Computed values

- hexagonal Os1 Sb2 Zr6 in P-62m: the Boltzmann equation for a metal (r2SCAN, scaled by Ziman's formula, with PBEsol's spin-orbit correction) r2SCAN Ziman electron-phonon resistivity at 77 K, SOC-corrected where applicable 35.32 μΩ·cm
- rhombohedral As1 Sc2 Te1 in R-3m: the Boltzmann equation for a metal (r2SCAN, scaled by Ziman's formula, with PBEsol's spin-orbit correction) r2SCAN Ziman electron-phonon resistivity at 77 K, SOC-corrected where applicable 3.23 μΩ·cm